InVMo2O8 [P-3m1] by r²SCAN+U → largest spin moment within a sphere 1.47 μB
TiTe [P6_3/mmc] by r2SCAN → largest spin moment within a sphere 1.33 μB, best other order less best altermagnet -138 meV per magnetic atom